When RbGaSi7P2 (P21/m) (temperature: 300) is calculated with Boltzmann equation in the hybrid HSE06, the orientationally averaged κph at T = 300 K from the BTE with HSE06 force constants is 9.18 W m-1 K-1, the smallest eigenvalue of κ_lat (HSE06, phonon BTE, T = 300 K) is 2.11 W m-1 K-1, the κL anisotropy (max/min) at 300 K from the HSE06 phonon BTE is 7.01, the phonon ⟨Γ/ω⟩ at 300 K (HSE06, BTE) is 0.61 % and the off-diagonal fraction κOD/κL at 300 K from phonon Boltzmann transport at the HSE06 level is 2.12 %.
When V2Ni6Cu (P4_2/mnm) is calculated with r2SCAN, the density of states at the Fermi energy is 0.88 per eV per atom.
When ScCrNbO6 (P-31c) is calculated with r2SCAN+U shifted to the HSE06 gap, the ordinary refractive index at 589 nm is 2.65 and the refractive index at 589 nm for light polarized along c is 2.52.
We ran r2SCAN+rVV10 on C10H8N2S2 (C222_1) and found that its magnitude of CQ(S) is 42.7 MHz and its highest zero-field quadrupole resonance frequency of the S nuclei is 23.5 MHz.